TiNbGe₂ (Cmmm) was studied in MACE-MPA-0 (machine-learned potential), where its volume of the conventional unit cell equals 132.5 Å³ and its number of formula units Z equals 2.
Within r²SCAN+D3(BJ)-ATM, Ca2Mg5Y (I4/mmm) is found to have a volume of the conventional unit cell of 437.2 Å³, a number of formula units Z of 2 and a volume per atom of 27.33 Å³.
Ti₄Co₁₆Cu₃Ni (P-43m) was studied in PET-OMat-S (machine-learned potential), where its volume of the conventional unit cell equals 288.4 Å³ and its number of atoms in the cell equals 24.
Pd₂AuSn₄ (R-3m) was studied in DFT (r2SCAN), where its volume of the conventional unit cell (hexagonal axes, Z = 3) equals 461.0 Å³.
Within DFT (r2SCAN), Ni₄GeB (C2/c) is found to have a volume of the conventional unit cell (Z = 4) of 246.7 Å³ and a volume per atom of 10.28 Å³.
NbMoS₄ (P-6m2) was studied in PBE+D3(BJ), where its volume of the conventional unit cell equals 107.5 Å³, its number of atoms in the cell equals 6 and its volume per atom equals 17.92 Å³.
Sb₃Te₇ (C2) was studied in r²SCAN+rVV10, where its volume of the conventional unit cell equals 5258 Å³, its number of formula units Z equals 16 and its volume per atom equals 32.86 Å³.
Within DFT-PBE, In2Al3AsSb4 (Imm2) is found to have a volume of the conventional unit cell of 623.0 Å³, a number of formula units Z of 2 and a volume per atom of 31.15 Å³.
Within DFT (r2SCAN), Fe₇Ga (I4/mmm) is found to have a volume of the conventional unit cell (16 atoms) of 189.9 Å³ and a volume per atom of 11.87 Å³.
cubic FeBiO₃ was studied in DFT-PBEsol (remark: not the ground state), where its volume of the conventional unit cell equals 58.04 Å³, its number of formula units Z equals 1 and its volume per atom equals 11.61 Å³.
HfTaGa (P4/nmm) was studied in SG4, where its volume of the conventional unit cell (Z = 2) equals 109.2 Å³.
MgCdZn₅Te₇ (R3m) was studied in DFT-PBEsol, where its volume of the conventional unit cell (hexagonal axes, 42 atoms) equals 1239 Å³.